First-principles data

Calculations on Fe2B2O5 (P-1) with LAK yield a unit-cell volume (Z = 2) of 185.4 Å³ and a volume per atom of 10.30 Å³. Calculations on Ir5Ge2Si3 (P4/mmm) with DFT-r2SCAN yield a unit-cell volume (10 atoms) of 137.6 Å³. Calculations on half-Heusler YPtSb with DFT-PBEsol yield a unit-cell volume of 277.7 Å³, a number of atoms in the cell of 12 and a volume per atom of 23.14 Å³. Calculations on monoclinic C6H7Cl2N (P21/c, No. 14) with r²SCAN+rVV10 yield a unit-cell volume (Z = 4) of 711.7 Å³.